compound  space group  case  method  Seebeck coefficient at 300 K (doping 1e+18 per cm³) [μV/K]  Seebeck coefficient at 300 K (doping 1e+19 per cm³) [μV/K]  Seebeck coefficient at 300 K (doping 1e+20 per cm³) [μV/K]  Seebeck coefficient at 300 K (doping 1e+21 per cm³) [μV/K]
Bi2InS4F  C2/m  holes  HSE06 + SOC  648  451  260  95
rhombohedral Ag6 As1 S6 Sb1  R3  free carriers (electrons)  r2SCAN + SOC  -490  -295  -126  -45
HoOCl  P4/nmm  electrons  r2SCAN + SOC  -515  -318  -139  -61
monoclinic Ca4 S1 Se1 Te2  P2/m  free carriers (electrons)  r2SCAN + SOC  -493  -298  -125  -31